First-principles data

According to r2SCAN, MgHf2Ru5B2 (P4/mbm) has a calculated VBM–CBM gap of 0.00 eV.
According to HSE06+D3, C20H28Se4 (P-1) (on the lattice of C20H28S4) has a calculated VBM–CBM gap of 1.83 eV.